First-principles data

- Ba2CoNi4Ge4 [C2/m]: r2SCAN E_AFM − EFM at the same geometry 0.7 meV per magnetic atom, Δ(E_↑↓ − E_↑↑) per 1% increase in cell volume 2.00 meV per magnetic atom, ferromagnetic moment size normalised to that in the antiparallel configuration 0.99, (V_↑↑ − V_↑↓)/V_↑↓ 0.22 %